formula & space group & case & method & result & experiment \\
\hline
MgO$_6$SbSr$_2$ & R$\bar{3}$ & - & r2SCAN meta-GGA & absorption cross section per unit volume of a small sphere in water from 400 to 700 nm 1.1 μm²/μm³; absorption cross section per unit volume of a small sphere in water from 700 to 1350 nm 18 μm²/μm³ & - \\
Mg$_4$PdZn$_3$ & P4/mmm & - & r2SCAN meta-GGA & modulus of rigidity 28.1 GPa; tensile modulus 73.8 GPa; ν 0.31; ρ$_{calc}$ 4.91 g/cm³; K 65.5 GPa; universal anisotropic index 7.0 & - \\
($\bar{1}$11)-oriented Hg$_2$(H$_4$TeO$_6$)(H$_6$TeO$_6$)·2H$_2$O surface & P$\bar{1}$ & top layer H, then H, O and H$_2$O$_2$, from the bulk band edges & HSE06 hybrid DFT & E$_{vac}$ − E$_{VBM}$ 7.37 eV & - \\
Cd$_2$InNaSe$_4$ & I$\bar{4}$2m & on the lattice of AgCd2InSe4 & DFT (PBEsol) & G$_{Hill}$ 7.39 GPa; polycrystalline Young's modulus (Hill) 21.16 GPa; C$_{11}$ 56.69 GPa; C$_{12}$ 49.40 GPa; C$_{13}$ 47.93 GPa & - \\
Fr2Pd3NpS6 & Fmmm & 237Np Mössbauer spectrum & r²SCAN+rVV10 & δ(Np) relative to NpAl$_2$ -5 mm/s & - \\
CdCs$_2$LiSb$_2$ & Ibam & - & r²SCAN+rVV10 & first-neighbor distance r(Cd–Sb) 2.91 Å; first-neighbor distance r(Li–Sb) 2.93 Å; first-neighbor distance r(Cs–Sb) 3.81 Å & - \\
B$_5$CN$_4$ & R3m & - & r2SCAN meta-GGA & total magnetic moment per atom 0.00 μB per atom & - \\
Cl$_6$CrCsFe & C2 & - & r²SCAN+U+rVV10 & E$_{hull}$ 40 meV per atom; ρ$_{calc}$ 2.84 g/cm³ & - \\
BrIn$_5$S$_5$ & Pmn2$_1$ & - & r2SCAN meta-GGA & average vibrational frequency of the indium atoms 100 cm⁻¹; average vibrational frequency of the sulfur atoms 230 cm⁻¹; average vibrational frequency of the bromine atoms 96 cm⁻¹ & - \\
F$_3$HSr & P2$_1$/c & - & r2SCAN meta-GGA & E$_{hull}$ 50 meV per atom; cohesive energy of the solid 4.54 eV per atom; ρ$_{calc}$ 3.56 g/cm³ & F3HSr (phase not stated): density = 3.999 g/cm³ \\
As$_2$CaCo$_2$ & P4/nmm & - & r2SCAN meta-GGA & V$_{zz}$ at the Ca nucleus 0.26 ×10²¹ V/m²; EFG asymmetry (Ca) 0.82; modulus of the calcium nuclear quadrupole coupling e²Qq/h 0.253 MHz; highest Ca NQR frequency 0.050 MHz & - \\
UBr2F2 & C2/m & - & r²SCAN+rVV10 & uranium 6d occupation number per atom 1.4; U 6d-band center vs. VBM (occupied states) -4.46 eV; uranium 5f occupation number per atom 2.7; U 5f-band center vs. VBM (occupied states) -0.84 eV; bromine 4p occupation number per atom 5.2; Br 4p-band center vs. VBM (occupied states) -2.35 eV & - \\